Mg2ZrO4 (C2/m)
functional: r²SCAN
energy separation ΔE to the next valence band: 0.23 eV

TaRhCu₄ intermetallic (#216)
functional: GGA-PBEsol
density of states within about 0.2 eV of the Fermi energy: 0.325 states/eV per atom
G_VRH: 92.39 GPa
VRH Young's modulus: 243.2 GPa
C11: 360.9 GPa
C12: 150.5 GPa
C44: 84.71 GPa

sodium ytterbium iridium hydride (NaYbIrH₆) (#216)
functional: r²SCAN
principal component of the electric field gradient at the sodium site: 0.00 ×10²¹ V/m²
principal component of the electric field gradient at the ytterbium site: 0.00 ×10²¹ V/m²
principal component of the electric field gradient at the iridium site: 0.00 ×10²¹ V/m²
principal component of the electric field gradient at the hydrogen site: 1.09 ×10²¹ V/m²
ηQ(H): 0.15
size of the H NMR quadrupolar coupling CQ: 0.076 MHz

rubidium niobium chloride (Rb₂NbCl₆) (#139)
functional: r2SCAN+rVV10
bulk modulus B0: 19 GPa

HfZr2CrC4 (P1), Cm order
functional: PBEsol+DMFT
largest long-lived d-shell local moment in the paramagnetic state: 1.521 μ_B
maximum instantaneous local moment of a d shell: 2.361 μ_B
mass enhancement m*/m: 2.886

Y2Pt3Zn5 (Cmc21)
functional: r²SCAN
electron occupation of the 4d subshell per yttrium atom: 2.4
centroid of the occupied Y 4d PDOS (EF = 0): -2.86 eV
electron occupation of the 5d subshell per platinum atom: 9.3
centroid of the occupied Pt 5d PDOS (EF = 0): -3.46 eV
electron occupation of the 3d subshell per zinc atom: 10
centroid of the occupied Zn 3d PDOS (EF = 0): -7.36 eV

C24H32FeN8O4 (P-1)
functional: r2SCAN+rVV10
first-neighbor distance r(H–C): 1.09 Å
first-neighbor distance r(N–C): 1.17 Å
first-neighbor distance r(C–O): 1.23 Å
shortest C–C bond length: 1.38 Å
first-neighbor distance r(N–Fe): 2.06 Å

osmium (#194)
functional: r²SCAN
density ρ: 22.54 g/cm³
E_hull (compound itself excluded from the hull): 1 meV/atom
energy of cohesion: 8.12 eV per atom
electronic density of states at the Fermi level N(EF): 0.58 per eV per atom
observed: density 22.6 g/cm³ (hexagonal), cohesive energy 787 kJ/mol (sublimation enthalpy to atoms)

C (Fd-3m), interstitial Fe
functional: r2SCAN with HSE06 band edges
number of unpaired electrons in the +2 charge state: 0.00
number of unpaired electrons in the +1 charge state: 1
number of unpaired electrons in the 0 charge state: 2
number of unpaired electrons in the -1 charge state: 1

ZnNi2Ga (Fm-3m)
functional: HSE
remark: without LO-TO splitting
highest-frequency Γ mode without LO–TO splitting: 227 cm-1

H-terminated diamond (001)/Pd₃B interface
functional: r2SCAN with HSE06 band edges
remark: this method failed its lab check
Schottky barrier to the conduction band: 4.88 eV
Schottky barrier to the valence band: 0.42 eV

C54-titanium disilicide, dilute-limit In incorporation
functional: r²SCAN
remark: it replaces Si
enthalpy of solution at saturation: 1.76 eV
volume difference relative to the pure host: 11.0 Å³ per solute atom